Simulation summary

When PtCu4Ga [P-3m1] is calculated with DFT (r2SCAN), the N_5d(E_F) of Pt in states/(eV·Pt atom) is 0.33, the N_3d(E_F) of Cu in states/(eV·Cu atom) is 0.12, the N_4s(E_F) of Ga in states/(eV·Ga atom) is 0.082 and the N_4p(E_F) of Ga in states/(eV·Ga atom) is 0.43. When the (111) surface of CmPt2 [Fd-3m] (ending in half a plane of Pt over Cm) is calculated with DFT (r2SCAN), the Pt surface-atom displacement along the outward normal, referenced to the slab center is -0.07 angstrom. When Ba6Cu2Sn7 [C2/m] is calculated with DFT (r2SCAN), the N_5d(E_F) of Ba in states/(eV·Ba atom) is 0.48, the N_3d(E_F) of Cu in states/(eV·Cu atom) is 0.27, the N_5s(E_F) of Sn in states/(eV·Sn atom) is 0.035 and the N_5p(E_F) of Sn in states/(eV·Sn atom) is 0.71. When CuGaS3Zr [Cmcm] is calculated with r2SCAN shifted to the HSE06 gap, the calculated energy difference ΔE (absorption onset minus band gap) is 0.27 eV, the lowest photon energy with direct absorption coefficient α_dir ≥ 10 μm⁻¹ is 2.43 eV, the 589 nm absorption coefficient due to k-conserving transitions is 6.4 per μm and the limiting efficiency of a 0.5-micrometre-thick solar cell based on the direct absorption spectrum is 26.9 %. We ran r2SCAN+rVV10 on ClI5P3Rh3 [P31m] (remark: doubtful: it includes the strain energy of another functional's geometry) and found that its E_f is -0.58 eV atom⁻¹. When AsNThZn [R-3m] is calculated with DFT (r2SCAN), the average volume per atom is 19.2 A^3/atom. We ran DFT (r2SCAN) on LaAgNb2O7 [I-4m2] (remark: signs depend on the cell's orientation) and found that its second-order nonlinear coefficient d31 is -2.59 pm/V. When Ag2CaY [P4/mmm] is calculated with DFT (r2SCAN) (remark: metallic, and in good metals electrons carry most of the heat), the Pugh's ductility index (B/G) is 2.30, the longitudinal sound velocity is 3.70 km s⁻¹, the speed of sound (transverse waves) is 1.94 km s⁻¹, the average acoustic velocity is 2.17 km s⁻¹, the Debye temp. is 223 K and the κ_ph,min is 0.50 W/(m K). We ran r2SCAN+D3(BJ) on S4Sc3 [I4/mmm] ((100)-plane biaxial strain: -0.8%) and found that its average volume per atom is 19.1 A^3/atom. When At3Cd3P [Pm] is calculated with r2SCAN+rVV10, the Cd 4d PDOS per atom integrated over occupied states is 10, the DOS-weighted average of E − E_VBM over occupied Cd 4d states is -8.16 eV, the P 3p PDOS per atom integrated over occupied states is 4.6, the DOS-weighted average of E − E_VBM over occupied P 3p states is -1.58 eV, the At 6p PDOS per atom integrated over occupied states is 5.5 and the DOS-weighted average of E − E_VBM over occupied At 6p states is -1.98 eV. When Cu7Si2 [P-3m1] is calculated with DFT (r2SCAN), the L* value is 70, the CIELAB a* is 2, the b* is -10 and the metric chroma C*_ab is 10. When AcAmO7Zr2 [Imma] is calculated with hybrid DFT (HSE06), the calculated minimum direct band gap is 3.29 eV. When a substitutional Sb impurity at the Ga site in amorphous GaO (atomic ratio Ga:O = 40:60) is calculated with hybrid DFT (HSE06) (remark: this method missed its lab check; a learned potential made the glass), the σ of the vertical level E − E_V over sites, q = +1 → +2 is 0.21 eV, the σ of the vertical level E − E_V over sites, q = +1 → 0 is 0.14 eV and the σ of the vertical level E − E_V over sites, q = 0 → +1 is 0.50 eV. We ran HSE06 with spin-orbit coupling where it matters, over all directions on Nb2O6Ta [P42/mnm] (remark: without spin-orbit coupling) and found that its effective mass of electrons is 0.90 m₀. We ran DFT-PBEsol on B2MnW2 [P4/mbm] and found that its resistivity at room temperature with current parallel to a is 22 μΩ·cm and its resistivity ρ_c at room temperature is 37 μΩ·cm. We ran PET-OMat-S (machine-learned potential) on Ag2MgS4Si [P-42m] and found that its bulk modulus is 58 GPa. We ran DFT-PBEsol on AuCsF6Fr2 [Fm-3m] and found that its lowest Γ-point phonon frequency excluding acoustic modes (imaginary reported as negative) is -177.7 1/cm. We ran r2SCAN+rVV10 on In3AsP2 [Cc] (at 600 K) and found that its 50% quantile of the κ_L-weighted phonon frequency distribution for a 100 nm grain size is 50 1/cm and its 90% quantile of the κ_L-weighted phonon frequency distribution for a 100 nm grain size is 113 1/cm. We ran DFT (r2SCAN) on Pt3SnY [I4mm] and found that its R at λ = 450 nm is 53 %, its R at λ = 550 nm is 55 %, its R at λ = 633 nm is 55 % and its R at λ = 650 nm is 55 %. When Mo6Nb5W [Immm] is calculated with DFT (r2SCAN), the average volume per atom is 16.5 A^3/atom. When Mg3Cd5Sb8 [P1] (temperature: 300) is calculated with r2SCAN+rVV10, the LTC in the direction of easiest heat flow at room temperature from the phonon Boltzmann equation at the r2SCAN level is 1.52 W/(m K), the isotope-pure κ_ph at room temperature, averaged over directions (BTE, r2SCAN) is 1.37 W/(m K), the r2SCAN BTE 4ph share of heat-carrying phonon scattering at room temperature is 11.0 %, the mean free path above which phonons carry half of the heat at room temperature (Boltzmann transport, r²SCAN) is 99.7 nm, the a-axis lattice thermal conductivity at room temperature (r2SCAN, phonon BTE) is 1.36 W/(m K) and the κ_lat,b (300 K, BTE, r2SCAN) is 1.23 W/(m K). We ran DFT-PBEsol on Ga2N2NbSn3 [P3m1] and found that its average volume per atom is 18.6 A^3/atom. We ran DFT-PBEsol on Cs2F4RbTl [P2/m] (remark: doubtful) and found that its hole effective mass (harmonic mean over directions) is 1.479 m₀. When Fe6ScSn6 [P6/mmm] is calculated with DFT (r2SCAN), the EFG tensor eigenvalue V_zz for Sc is -0.51 ×10²¹ V/m², the (V_xx − V_yy)/V_zz at the Sc site is 0.00, the size of the Sc NMR quadrupolar coupling C_Q is 2.69 MHz, the highest zero-field quadrupole resonance frequency of the Sc nuclei is 0.577 MHz, the EFG tensor eigenvalue V_zz for Fe is 3.45 ×10²¹ V/m² and the (V_xx − V_yy)/V_zz at the Fe site is 0.88. When C8H5ClN4 [P-1] is calculated with r2SCAN+rVV10, the mean Bader charge on carbon atoms is 0.59 e, the mean Bader charge on hydrogen atoms is 0.11 e, the mean Bader charge on nitrogen atoms is -1.27 e and the mean Bader charge on chlorine atoms is -0.20 e. We ran hybrid DFT (HSE06) on C2LiO2 [C2/m] and found that its lowest Γ-point phonon frequency excluding acoustic modes (imaginary reported as negative) is 89.10 1/cm. We ran DFT (r2SCAN) on C11b molybdenum digermanide and found that its mean Mo on-site force constant is 224 N/m and its mean Ge on-site force constant is 156 N/m. We ran DFT (r2SCAN) on AgGa6Y [P4/mmm] and found that its plasma frequency is 4.40 eV, its root-mean-square Fermi velocity is 9.02 ×10⁵ m/s, its product of electrical resistivity ρ and carrier mean free path λ is 24.4 ×10⁻¹⁶ Ω m², its lowest plasma frequency ω_p is 3.53 eV, its largest intraband plasma frequency is 4.78 eV and its ρλ product along the best axis is 21.0 ×10⁻¹⁶ Ω m². We ran DFT (r2SCAN) on NaNiPS4 [I4/mcm] and found that its EFG tensor eigenvalue V_zz for Na is 0.27 ×10²¹ V/m², its (V_xx − V_yy)/V_zz at the Na site is 0.00, its size of the Na NMR quadrupolar coupling C_Q is 0.680 MHz, its highest zero-field quadrupole resonance frequency of the Na nuclei is 0.340 MHz, its EFG tensor eigenvalue V_zz for Ni is -19.0 ×10²¹ V/m² and its (V_xx − V_yy)/V_zz at the Ni site is 0.07. When barium monogermanide [Cmcm] is calculated with r2SCAN+SOC (remark: The undoped crystal's own electrons and holes change the coefficient by 10 μV/K or more up to 10²⁰ per cm³ at 300 K, up to 10²¹ at 600 K and up to 10²¹ at 900 K, and the second set's often at heavier doping and lower temperature too. Those values, of which some even have their sign reversed, hang on the overlap, and on giving electrons and holes the same relaxation time. r2SCAN can close a real gap. HSE06 gives these bands no gap), the S (undoped, 300 K) is -9 μV K⁻¹, the S (undoped, 600 K) is -13 μV K⁻¹ and the S (undoped, 900 K) is -19 μV K⁻¹. When Co5Mn3 [Cmmm] is calculated with DFT (r2SCAN), the N_3d(E_F) of Mn in states/(eV·Mn atom) is 0.43 and the N_3d(E_F) of Co in states/(eV·Co atom) is 0.30. We ran hybrid DFT (HSE06) on LiNpCl6 [R-3] and found that its calculated E_g is 2.55 eV.